Computed values

r2SCAN predicts that cubic nickel palladium sulfide Ni8PdS8 (Fm-3m) has an interband contribution to ε2 at 3 eV of 4.2 and an interband contribution to ε2 at 5 eV of 5.2.
r2SCAN predicts that monoclinic Pd5Cu2Zn2 intermetallic (Cm) has an interband contribution to ε2 at 0.5 eV of 69, an interband contribution to ε2 at 0.75 eV of 54, an interband contribution to ε2 at 1 eV of 45, an interband contribution to ε2 at 1.25 eV of 32, an interband contribution to ε2 at 1.5 eV of 24 and an interband contribution to ε2 at 2 eV of 17.
r2SCAN predicts that orthorhombic Pt2HfSn intermetallic (Cmcm) has an interband contribution to ε2 at 0.5 eV of 41, an interband contribution to ε2 at 0.75 eV of 21, an interband contribution to ε2 at 1 eV of 23, an interband contribution to ε2 at 1.25 eV of 27, an interband contribution to ε2 at 1.5 eV of 24 and an interband contribution to ε2 at 2 eV of 21.
r2SCAN gives tetragonal Y2PdIn8 intermetallic (P4/mmm) an interband contribution to ε2 at 3 eV of 12 and an interband contribution to ε2 at 5 eV of 6.2.
r2SCAN predicts that Ca3Cu6Al2 (Im-3m) has an interband contribution to ε2 at 0.5 eV of 64, an interband contribution to ε2 at 0.75 eV of 41, an interband contribution to ε2 at 1 eV of 25, an interband contribution to ε2 at 1.25 eV of 21, an interband contribution to ε2 at 1.5 eV of 22 and an interband contribution to ε2 at 2 eV of 9.9.
r2SCAN gives tetragonal Sc4MgNi5 intermetallic (P4/mmm) an interband contribution to ε2 at 3 eV of 13 and an interband contribution to ε2 at 5 eV of 9.8.
r2SCAN gives La2Zn4InSi3 (P-4m2) an interband contribution to ε2 at 0.5 eV of 45, an interband contribution to ε2 at 0.75 eV of 49, an interband contribution to ε2 at 1 eV of 42, an interband contribution to ε2 at 1.25 eV of 30, an interband contribution to ε2 at 1.5 eV of 26 and an interband contribution to ε2 at 2 eV of 25.
r2SCAN predicts that cubic CoRh2Zn intermetallic (Fm-3m) has an interband contribution to ε2 at 3 eV of 13 and an interband contribution to ε2 at 5 eV of 5.4.
r2SCAN gives Ta3InC2 (P63/mmc) an interband contribution to ε2 at 3 eV of 15 and an interband contribution to ε2 at 5 eV of 12.
r2SCAN gives Sc2Ni3Ge4 (Cmce) an interband contribution to ε2 at 0.5 eV of 71, an interband contribution to ε2 at 0.75 eV of 43, an interband contribution to ε2 at 1 eV of 35, an interband contribution to ε2 at 1.25 eV of 32, an interband contribution to ε2 at 1.5 eV of 25 and an interband contribution to ε2 at 2 eV of 18.
r2SCAN+rVV10 gives Ba2RhZn (R3m) an interband contribution to ε2 at 3 eV of 7.6 and an interband contribution to ε2 at 5 eV of 2.2.
r2SCAN gives tetragonal Sc4Rh5Cu intermetallic (P4/mmm) an interband contribution to ε2 at 3 eV of 11 and an interband contribution to ε2 at 5 eV of 12.
r2SCAN+rVV10 predicts that monoclinic PdNTe (P2_1/c) has an interband contribution to ε2 at 0.5 eV of 11, an interband contribution to ε2 at 0.75 eV of 18, an interband contribution to ε2 at 1 eV of 18, an interband contribution to ε2 at 1.25 eV of 18, an interband contribution to ε2 at 1.5 eV of 19 and an interband contribution to ε2 at 2 eV of 8.8.
r2SCAN predicts that monoclinic LaRhCuSn2 intermetallic (P2_1/m) has an interband contribution to ε2 at 3 eV of 9.7 and an interband contribution to ε2 at 5 eV of 8.0.
r2SCAN+rVV10 gives rhombohedral bismuth tin telluride BiSn3Te4 (R-3m) an interband contribution to ε2 at 0.5 eV of 78, an interband contribution to ε2 at 0.75 eV of 30, an interband contribution to ε2 at 1 eV of 33, an interband contribution to ε2 at 1.25 eV of 47, an interband contribution to ε2 at 1.5 eV of 73 and an interband contribution to ε2 at 2 eV of 29.
r2SCAN+rVV10 predicts that monoclinic copper molybdenum selenide CuMo6Se6 (C2/m) has an interband contribution to ε2 at 0.5 eV of 7.2, an interband contribution to ε2 at 0.75 eV of 4.4, an interband contribution to ε2 at 1 eV of 2.7, an interband contribution to ε2 at 1.25 eV of 4.0, an interband contribution to ε2 at 1.5 eV of 5.9 and an interband contribution to ε2 at 2 eV of 9.0.
r2SCAN+rVV10 predicts that trigonal platinum gold antimonide PtAu2Sb6 (P-31m) has an interband contribution to ε2 at 3 eV of 14 and an interband contribution to ε2 at 5 eV of 5.6.
r2SCAN gives rhombohedral BaCa2Ag2In2 intermetallic (R-3m) an interband contribution to ε2 at 3 eV of 8.5 and an interband contribution to ε2 at 5 eV of 4.0.
r2SCAN predicts that CaCuGa (Imm2) has an interband contribution to ε2 at 0.5 eV of 29, an interband contribution to ε2 at 0.75 eV of 23, an interband contribution to ε2 at 1 eV of 25, an interband contribution to ε2 at 1.25 eV of 42, an interband contribution to ε2 at 1.5 eV of 28 and an interband contribution to ε2 at 2 eV of 17.
r2SCAN gives hexagonal Ti6BSe2 (P-62m) an interband contribution to ε2 at 3 eV of 15 and an interband contribution to ε2 at 5 eV of 8.2.
r2SCAN gives Sr2IrO3 (Immm) an interband contribution to ε2 at 3 eV of 2.2 and an interband contribution to ε2 at 5 eV of 1.6.
r2SCAN gives hexagonal MgCu2In intermetallic (P6_3/mmc) an interband contribution to ε2 at 0.5 eV of 41, an interband contribution to ε2 at 0.75 eV of 15, an interband contribution to ε2 at 1 eV of 12, an interband contribution to ε2 at 1.25 eV of 11, an interband contribution to ε2 at 1.5 eV of 15 and an interband contribution to ε2 at 2 eV of 29.
r2SCAN gives LaPdZn2 (Cmcm) an interband contribution to ε2 at 3 eV of 12 and an interband contribution to ε2 at 5 eV of 6.0.
r2SCAN gives tetragonal CaIr2Ga2 intermetallic (I4/mmm) an interband contribution to ε2 at 3 eV of 12 and an interband contribution to ε2 at 5 eV of 6.9.